Simulation summary

r²SCAN+U+rVV10 gives Cs3CrCl7 in P21/c a chromium 3d density of states at the Fermi energy per eV per chromium atom of 1.36 and a chlorine 3p density of states at the Fermi energy per eV per chlorine atom of 0.61.

DFT-r2SCAN predicts that La$_{2}$Rh$_{3}$CuAs$_{4}$ in P$\bar{4}$m2 has a lanthanum 5d density of states at the Fermi energy per eV per lanthanum atom of 0.39, a lanthanum 4f density of states at the Fermi energy per eV per lanthanum atom of 0.089, a rhodium 4d density of states at the Fermi energy per eV per rhodium atom of 0.52, a copper 3d density of states at the Fermi energy per eV per copper atom of 0.12, an arsenic 4s density of states at the Fermi energy per eV per arsenic atom of 0.040 and an arsenic 4p density of states at the Fermi energy per eV per arsenic atom of 0.29.

DFT-r2SCAN predicts that antiperovskite Mn$_{3}$IrN has a manganese 3d density of states at the Fermi energy per eV per manganese atom of 0.30, an iridium 5d density of states at the Fermi energy per eV per iridium atom of 0.34 and a nitrogen 2p density of states at the Fermi energy per eV per nitrogen atom of 0.073.

DFT-r2SCAN gives Ti$_{5}$TaC$_{5}$ in C2/m a titanium 3d density of states at the Fermi energy per eV per titanium atom of 0.58, a tantalum 5d density of states at the Fermi energy per eV per tantalum atom of 0.17 and a carbon 2p density of states at the Fermi energy per eV per carbon atom of 0.099.

DFT-r2SCAN gives MgWB$_{4}$ in Immm a tungsten 5d density of states at the Fermi energy per eV per tungsten atom of 0.73 and a boron 2p density of states at the Fermi energy per eV per boron atom of 0.087.

DFT-r2SCAN gives Ti$_{5}$VRh$_{4}$ in P4/mmm a titanium 3d density of states at the Fermi energy per eV per titanium atom of 0.99, a vanadium 3d density of states at the Fermi energy per eV per vanadium atom of 0.80 and a rhodium 4d density of states at the Fermi energy per eV per rhodium atom of 0.63.

DFT-r2SCAN predicts that Ta6NbRh in Amm2 has a tantalum 5d density of states at the Fermi energy per eV per tantalum atom of 0.65, a niobium 4d density of states at the Fermi energy per eV per niobium atom of 0.59 and a rhodium 4d density of states at the Fermi energy per eV per rhodium atom of 0.25.

r²SCAN+rVV10 gives CuBr$_{3}$ in P$\bar{1}$ a copper 3d density of states at the Fermi energy per eV per copper atom of 0.16 and a bromine 4p density of states at the Fermi energy per eV per bromine atom of 0.19.

DFT-r2SCAN gives ZrCuGa in P63/mmc a zirconium 4d density of states at the Fermi energy per eV per zirconium atom of 1.40, a copper 3d density of states at the Fermi energy per eV per copper atom of 0.28, a gallium 4s density of states at the Fermi energy per eV per gallium atom of 0.005 and a gallium 4p density of states at the Fermi energy per eV per gallium atom of 0.44.

DFT-r2SCAN gives Mg$_{8}$In$_{3}$Bi$_{2}$ in Cmmm an indium 5s density of states at the Fermi energy per eV per indium atom of 0.092, an indium 5p density of states at the Fermi energy per eV per indium atom of 0.61, a bismuth 6s density of states at the Fermi energy per eV per bismuth atom of 0.024 and a bismuth 6p density of states at the Fermi energy per eV per bismuth atom of 0.20.

DFT-r2SCAN gives NdAu2Ge2 in I4/mmm a neodymium 5d density of states at the Fermi energy per eV per neodymium atom of 0.41, a gold 5d density of states at the Fermi energy per eV per gold atom of 0.076, a germanium 4s density of states at the Fermi energy per eV per germanium atom of 0.036 and a germanium 4p density of states at the Fermi energy per eV per germanium atom of 0.22.

DFT-r2SCAN predicts that Cr$_{5}$Si$_{3}$B in P6$_{3}$/mcm has a chromium 3d density of states at the Fermi energy per eV per chromium atom of 0.97, a silicon 3p density of states at the Fermi energy per eV per silicon atom of 0.058 and a boron 2p density of states at the Fermi energy per eV per boron atom of 0.065.

DFT-r2SCAN predicts that Zr$_{3}$PdAu$_{2}$Al$_{3}$ in P$\bar{6}$2m has a zirconium 4d density of states at the Fermi energy per eV per zirconium atom of 0.58, a palladium 4d density of states at the Fermi energy per eV per palladium atom of 0.092, a gold 5d density of states at the Fermi energy per eV per gold atom of 0.087 and an aluminum 3p density of states at the Fermi energy per eV per aluminum atom of 0.19.

r²SCAN+rVV10 predicts that Y8InSe4 in I4/m has an yttrium 4d density of states at the Fermi energy per eV per yttrium atom of 0.66, an indium 5s density of states at the Fermi energy per eV per indium atom of 0.014, an indium 5p density of states at the Fermi energy per eV per indium atom of 0.18 and a selenium 4p density of states at the Fermi energy per eV per selenium atom of 0.056.

DFT-r2SCAN predicts that PrCo2Al8 in Pbam has a praseodymium 5d density of states at the Fermi energy per eV per praseodymium atom of 0.62, a cobalt 3d density of states at the Fermi energy per eV per cobalt atom of 0.63 and an aluminum 3p density of states at the Fermi energy per eV per aluminum atom of 0.19.

DFT-r2SCAN gives Ti$_{2}$Ni$_{4}$Zn$_{3}$ in C2/m a titanium 3d density of states at the Fermi energy per eV per titanium atom of 0.71, a nickel 3d density of states at the Fermi energy per eV per nickel atom of 0.37 and a zinc 3d density of states at the Fermi energy per eV per zinc atom of 0.007.